Simulation summary

Task: estimate the r2SCAN+rVV10 result for orthorhombic TiSi(110)/cubic GeTe(110).
Answer: smallest cross-interface atomic separation 2.44 Å and interface dipole barrier -0.405 eV

Q: What does r2SCAN+rVV10 give for trigonal ZrTe2(0001)/rhombohedral Bi2Se3(0001)?
A: The smallest cross-interface atomic separation is 3.79 Å and the interface dipole barrier is -0.10 eV.

Q: What does r2SCAN+rVV10 give for Im-3m Ta(110) on I41/amd HfSiO4(110)?
A: The smallest cross-interface atomic separation is 2.05 Å and the interface dipole barrier is 0.74 eV.

Task: estimate the r2SCAN+rVV10 result for Fm-3m Al(100) on Fm-3m MgO(100).
Answer: smallest cross-interface atomic separation 1.85 Å and interface dipole barrier 1.26 eV

Task: estimate the r2SCAN+rVV10 result for Fm-3m Ac(100) on I-4 ZnGa2Se4(100).
Answer: smallest cross-interface atomic separation 2.98 Å and interface dipole barrier -2.13 eV

Q: What does r2SCAN+rVV10 give for cubic Ir(100)/tetragonal Pb2ZrTiO6(110) [perovskite (100)]?
A: The smallest cross-interface atomic separation is 2.07 Å and the interface dipole barrier is 1.31 eV.

Task: estimate the r2SCAN+rVV10 result for trigonal NiTe2(0001)/tetragonal Zn3P2(101).
Answer: smallest cross-interface atomic separation 2.65 Å and interface dipole barrier 0.12 eV

Q: What does r2SCAN+rVV10 give for TiO2(110) (P4_2/mnm)/rhombohedral CuRhO2(10-14), lattice match 2?
A: The smallest cross-interface atomic separation is 1.83 Å.

Q: What does r2SCAN+rVV10 give for C15 ZrW2(110)/pyrochlore Ca2Nb2O7(110)?
A: The smallest cross-interface atomic separation is 1.86 Å and the interface dipole barrier is 0.63 eV.

Q: What does r2SCAN+rVV10 give for I-42d SiO2(110) on Fddd InOF(011)?
A: The smallest cross-interface atomic separation is 1.64 Å.

Task: estimate the r2SCAN+rVV10 result for orthorhombic Ti9Se2(010)/fergusonite GdNbO4(110).
Answer: smallest cross-interface atomic separation 1.96 Å and interface dipole barrier 1.95 eV

Q: What does r2SCAN+rVV10 give for cubic ZnAl2O4(100)/cubic Si(110), lattice match 3?
A: The smallest cross-interface atomic separation is 1.68 Å and the interface dipole barrier is 1.02 eV.

Task: estimate the r2SCAN+rVV10 result for fcc Cu(110)/tetragonal PbF4(001), lattice match 2.
Answer: smallest cross-interface atomic separation 2.00 Å and interface dipole barrier -3.80 eV

Q: What does r2SCAN+rVV10 give for AlB2-type YSi2(10-11)/tetragonal BaZrN2(001), lattice match 2?
A: The smallest cross-interface atomic separation is 3.38 Å and the interface dipole barrier is 1.78 eV.

Task: estimate the r2SCAN+rVV10 result for Cc Cu2GeS3(010) on P6222 CrSi2(10-10).
Answer: smallest cross-interface atomic separation 2.16 Å

Task: estimate the r2SCAN+rVV10 result for hexagonal AlB2(10-12)/hexagonal Ti3Se4(10-10).
Answer: smallest cross-interface atomic separation 2.11 Å

Task: estimate the r2SCAN+rVV10 result for monoclinic NbSb2(20-1)/monoclinic Sb2AsS2(20-1).
Answer: smallest cross-interface atomic separation 3.19 Å and interface dipole barrier 0.358 eV

Q: What does r2SCAN+rVV10 give for P4/mmm NbIr(100) on I-42d ZnSiAs2(110)?
A: The smallest cross-interface atomic separation is 2.40 Å and the interface dipole barrier is -0.16 eV.

Q: What does r2SCAN+rVV10 give for Pnma SrNbO3(100) on Cmce P(010)?
A: The smallest cross-interface atomic separation is 2.50 Å and the interface dipole barrier is -2.12 eV.

Q: What does r2SCAN+rVV10 give for P-62m Pd2Si(10-10) on F-43m BeS(110)?
A: The smallest cross-interface atomic separation is 2.35 Å and the interface dipole barrier is -0.188 eV.

Q: What does r2SCAN+rVV10 give for cubic C(100)/orthorhombic ZnGeN2(010)?
A: The smallest cross-interface atomic separation is 1.28 Å.

Task: estimate the r2SCAN+rVV10 result for hexagonal ScB2(10-11)/rhombohedral Ga2O3(0001).
Answer: smallest cross-interface atomic separation 1.57 Å and interface dipole barrier 0.0838 eV

Task: estimate the r2SCAN+rVV10 result for Fm-3m Au(100) on P21/c NdS2(100).
Answer: smallest cross-interface atomic separation 2.49 Å and interface dipole barrier 0.276 eV

Q: What does r2SCAN+rVV10 give for NaCl-type ThGe(100)/monoclinic Ga2S3(010)?
A: The smallest cross-interface atomic separation is 2.29 Å.

Task: estimate the r2SCAN+rVV10 result for cubic LaSb(100)/tetragonal Y2Ge2O7(001).
Answer: smallest cross-interface atomic separation 2.35 Å

Task: estimate the r2SCAN+rVV10 result for cubic ThN(100)/hexagonal CdSe(11-20).
Answer: smallest cross-interface atomic separation 3.05 Å and interface dipole barrier -2.56 eV

Q: What does r2SCAN+rVV10 give for CrB-type NiB(010)/tetragonal TaP(001)?
A: The smallest cross-interface atomic separation is 2.41 Å and the contact potential difference Φ(film) − Φ(substrate) is 0.580 eV.

Q: What does r2SCAN+rVV10 give for β-Mo2N(100)/cubic ZnS(110)?
A: The smallest cross-interface atomic separation is 2.35 Å and the interface dipole barrier is -0.53 eV.

Q: What does r2SCAN+rVV10 give for rutile IrO2(110)/tetragonal NbAs(001)?
A: The smallest cross-interface atomic separation is 1.89 Å.

Q: What does r2SCAN+rVV10 give for cementite-type Cr3C(011)/orthorhombic Sc2Se3(001)?
A: The smallest cross-interface atomic separation is 2.43 Å and the interface dipole barrier is 0.22 eV.

Task: estimate the r2SCAN+rVV10 result for hexagonal TiB2(10-12)/rock-salt MgO(100).
Answer: smallest cross-interface atomic separation 2.00 Å and interface dipole barrier 1.65 eV

Q: What does r2SCAN+rVV10 give for hexagonal WB2(0001)/tetragonal Cu2CdSiTe4(103)?
A: The smallest cross-interface atomic separation is 2.52 Å and the interface dipole barrier is -0.0287 eV.